First-principles data

Within r²SCAN+rVV10, paraelectric antimony sulfoiodide (Pnma, orthorhombic) is found to have a density of 5.17 g cm⁻³, a signed distance to the hull of all other phases (positive above) of -39 meV per atom and a cohesive energy (E_coh) of 2.82 eV/atom. Experimentally, it has a density of 5.33 g/cm³ (308 K, X-ray). Within r2SCAN, VPO4·H2O (C2/c) is found to have a density of 3.12 g cm⁻³ and a cohesive energy (E_coh) of 5.07 eV/atom. NiCo2FeSe4 (I-42m) was studied in r2SCAN, where its density equals 5.54 g cm⁻³, its signed distance to the hull of all other phases (positive above) equals 85 meV per atom, its cohesive energy (E_coh) equals 3.88 eV/atom and its electronic DOS g(E_F) equals 0.38 per eV per atom. Within r²SCAN+rVV10, BaNiTe2 (P4/nmm, tetragonal) is found to have a density of 6.48 g cm⁻³, a cohesive energy (E_coh) of 4.12 eV/atom and an electronic DOS g(E_F) of 0.501 per eV per atom. K2TeI2Cl4 (C2/m) was studied in r²SCAN+rVV10, where its density equals 3.22 g cm⁻³, its signed distance to the hull of all other phases (positive above) equals 76 meV per atom and its cohesive energy (E_coh) equals 2.62 eV/atom. Within r2SCAN, Ba2MnTeO6 (Fm-3m, cubic) is found to have a density of 6.62 g cm⁻³, a signed distance to the hull of all other phases (positive above) of 36 meV per atom and a cohesive energy (E_coh) of 4.98 eV/atom. Hf2FeIr5B2 (P4/mbm, tetragonal) was studied in r2SCAN, where its density equals 17.13 g cm⁻³, its signed distance to the hull of all other phases (positive above) equals 70 meV per atom, its cohesive energy (E_coh) equals 7.30 eV/atom and its electronic DOS g(E_F) equals 0.30 per eV per atom. Within r2SCAN, ScFeH3 (Cmcm, orthorhombic) is found to have a density of 4.38 g cm⁻³, a signed distance to the hull of all other phases (positive above) of 103 meV per atom, a cohesive energy (E_coh) of 3.52 eV/atom and an electronic DOS g(E_F) of 0.07 per eV per atom. Be(BF4)F (P-62c) was studied in r2SCAN, where its density equals 1.52 g cm⁻³ and its cohesive energy (E_coh) equals 5.24 eV/atom. Within r2SCAN, Na2CaPaF9 (P4/mmm, tetragonal) is found to have a density of 4.75 g cm⁻³, a signed distance to the hull of all other phases (positive above) of 101 meV per atom and a cohesive energy (E_coh) of 5.14 eV/atom. Within r2SCAN, CaThSe2 (I4_1/amd, tetragonal) is found to have a density of 6.87 g cm⁻³, a cohesive energy (E_coh) of 5.20 eV/atom and an electronic DOS g(E_F) of 0.446 per eV per atom. Within r2SCAN, Be3Hf2O7 (P-421m) is found to have a density of 7.58 g cm⁻³, a signed distance to the hull of all other phases (positive above) of 128 meV per atom and a cohesive energy (E_coh) of 6.93 eV/atom.